DFT results

| formula | system | method | remark | vertical (Franck–Condon) 0 → -1 transition level above the VBM [eV] | vertical charge transition level below the CBM, charge 0 to -1 [eV] | vertical (Franck–Condon) -1 → -2 transition level above the VBM [eV] | vertical charge transition level below the CBM, charge -1 to -2 [eV] |
|---|---|---|---|---|---|---|---|
| O-In-Ga-Zn glass (14.3 at.% In, 14.3 at.% Ga and 14.3 at.% Zn, balance O) | Ag(In), mean across sites | DFT-HSE06 | this method missed its lab check; a learned potential made the glass; often inside a band | 2.91 | -0.22 | 3.38 | -0.69 |